Computed values

LiC<sub>3</sub>O<sub>3</sub>N<sub>3</sub>H<sub>3</sub>Cl (No. 160)
functional: r2SCAN meta-GGA
remark: signs depend on the cell's orientation
second-harmonic coefficient (d22): 1.53 pm/V
second-harmonic coefficient (d31): 0.37 pm/V
second-harmonic coefficient (d33): 0.16 pm/V

Dy<sub>2</sub>O<sub>3</sub>(110)/Si(110) junction
functional: r²SCAN+rVV10 with HSE06 band edges
remark: 4f levels left out
valence offset (film less substrate): -3.74 eV
conduction offset (film less substrate): 0.632 eV

magnesium indium aluminum fluoride MgInAlF<sub>6</sub> (No. 149)
functional: r²SCAN + SOC
valence spin splitting: 1 meV
conduction spin splitting: 0.00 meV

TaNi4Al5 (P4/mmm), +1% biaxial strain in the (001) plane
functional: MACE-MPA-0 (machine-learned potential)
energy relative to the unstrained cell: 1.540 meV/atom
mean in-plane stress, positive in tension: 1.927 GPa

strontium iron tungsten oxide Sr<sub>2</sub>FeWO<sub>6</sub> (No. 14)
functional: r2SCAN meta-GGA
formation energy: -2.67 eV/atom

intermetallic YMg<sub>7</sub> (No. 225)
functional: r2SCAN meta-GGA
states at the Fermi level: 0.50 per eV per atom

intermetallic Sc<sub>2</sub>Mg<sub>3</sub>Zr<sub>3</sub> (No. 38)
functional: r2SCAN meta-GGA
resistivity times mean free path along worst axis: 62.9 ×10⁻¹⁶ Ω m²

intermetallic WMnCrAl (No. 216)
functional: SCAN
magnetic moment: 0.50 μB/atom

TiV4Mo3 (P4/mmm)
functional: r2SCAN meta-GGA
log moment slope with log volume: 9.03
hydrostatic bulk modulus: 187 GPa

intermetallic Mn<sub>2</sub>Ni<sub>4</sub>GaAl (No. 123)
functional: r2SCAN meta-GGA
density: 7.64 g/cm³

silver palladium fluoride Ag<sub>2</sub>PdF<sub>6</sub> (No. 136)
functional: HSE06 hybrid DFT
computed band gap: 1.96 eV

Li<sub>4</sub>Ca<sub>3</sub>Si<sub>2</sub>N<sub>6</sub> (No. 12), C<sub>N</sub> center (4-fold site), 1 out of 12
functional: AM05
net spin moment of the cell: 0.999 μB
largest spin moment on one atom: 0.245 μB

RhPoBr, neutral Br vacancy in a sheet, 36-atom cell
functional: HSE06 hybrid DFT
electron affinity: 4.07 eV

PON (No. 9), (100) facet
functional: r2SCAN meta-GGA
surface energy: 1.29 J/m2

SrLu2F8 (C2/m)
functional: r2SCAN meta-GGA
mean Bader charge (Sr): 1.76 e
mean Bader charge (Lu): 2.37 e
mean Bader charge (F): -0.81 e

α-Si<sub>3</sub>N<sub>4</sub>, C<sub>i</sub> center
functional: r²SCAN with HSE06 band edges
unpaired electrons (charge +2): 0.00
unpaired electrons (charge +1): 1
unpaired electrons (charge 0): 0.00
unpaired electrons (charge -2): 0.00